First-principles data

Crystal & Space group & Case & Functional & Remark & Result \\
\hline
Al(100)/CaIn2P2(0001), lattice match 3 & - & - & r2SCAN+rVV10 with HSE06 band edges & this method failed a lab check: a barrier's change between two metals on one substrate & electron injection barrier 0.967 eV; hole injection barrier 0.174 eV \\
B2 TiCu & Pm-3m & on the lattice of TiRu & DFT-PBEsol & - & N(E) within ~0.2 eV of EF 1.876 states/eV per atom; mean carrier speed at the Fermi energy 1.977 10⁵ m/s; maximum local spin moment 0.000 μ_B; spin polarization ratio near the Fermi energy 2.68 % \\
Ni3InAl2 & P4/mmm & - & DFT (r2SCAN) & - & nearest-neighbour Ni–Al distance 2.45 Å; nearest-neighbour Ni–In distance 2.73 Å \\
BeGeAs2 & Pna21 & hydrogen interstitial defect (H_i) & the study of a defect (r2SCAN+rVV10, against HSE06's band edges) & - & formation energy of the defect with the Fermi level at mid-gap, under growth conditions that favour it 2.19 eV \\
melt-quenched amorphous Fe81P19 (at.%) & - & - & DFT (r2SCAN) & a learned potential made the glass & material density 7.157 g/cm³; formation energy per atom (E_form) -0.096 eV/atom \\
Sr3SiO(100)/ZnTe(110) & - & - & r2SCAN+rVV10 & - & W_sep 1.24 J m⁻²; shortest interatomic distance across the interface 2.22 Å; interface dipole -2.09 eV \\
ThSeF2 & Pmmn & - & DFT (r2SCAN) & - & lowest ω_opt(Γ) (< 0 if imaginary) 72.08 cm-1 \\
Li2CrPoO6 & R3 & - & DFT (r2SCAN) & - & Vzz(Cr) 4.42 ×10²¹ V/m²; EFG asymmetry parameter η at the Cr site 0.00; Cr quadrupolar coupling constant CQ (absolute value) 16.0 MHz; highest-frequency Cr NQR line 8.01 MHz; Vzz(Po) -32.7 ×10²¹ V/m²; EFG asymmetry parameter η at the Po site 0.00 \\
RbKPb2F6 & Amm2 & - & r2SCAN with spin–orbit coupling & - & spin-splitting energy ΔE (VB) 18 meV; spin-splitting coefficient αVB 0.33 eV Å; conduction-band spin splitting 210 meV; conduction-band spin-splitting coefficient α 1.2 eV Å \\
Rb5ICl4 & C2/m & - & r2SCAN+rVV10 shifted to the HSE06 gap & - & RI (long-wavelength limit) 1.59; optical permittivity ε_opt 2.53; optical constant n at 589 nm 1.61; long-wavelength refractive-index anisotropy 0.003; birefringence at a wavelength of 589 nm 0.004; νd 40 \\
(310) AgCu3O4 surface & Cmmm & - & DFT (r2SCAN) & - & surface energy 0.81 J m⁻² \\
Cu2SiSe3 & Cc & p-type conduction & r2SCAN with spin–orbit coupling & The undoped crystal's own electrons and holes change the coefficient by 10 μV/K or more up to 10¹⁸ per cm³ at 600 K and up to 10¹⁹ at 900 K, and the second set's often at heavier doping and lower temperature too. Those values, of which some even have their sign reversed, hang on the gap, and on giving electrons and holes the same relaxation time. r2SCAN usually makes a gap too narrow. HSE06 gives these bands a gap of 1.37 eV & S (900 K, doping 1e+18 cm⁻³) -17 μV K⁻¹; S (900 K, doping 1e+19 cm⁻³) 492 μV K⁻¹; S (900 K, doping 1e+20 cm⁻³) 336 μV K⁻¹; S (900 K, doping 1e+21 cm⁻³) 157 μV K⁻¹ \\